Calculated properties

Formula, Space group, Method, Result
SmMn2Ge2, I4/mmm, r2SCAN, states at the Fermi level per eV per atom of its element (Sm 5d) 0.67; states at the Fermi level per eV per atom of its element (Mn 3d) 0.53; states at the Fermi level per eV per atom of its element (Ge 4s) 0.029; states at the Fermi level per eV per atom of its element (Ge 4p) 0.18
AgRu2Hf3, P4/mmm, r2SCAN, states at the Fermi level per eV per atom of its element (Hf 5d) 0.52; states at the Fermi level per eV per atom of its element (Ru 4d) 0.19; states at the Fermi level per eV per atom of its element (Ag 4d) 0.079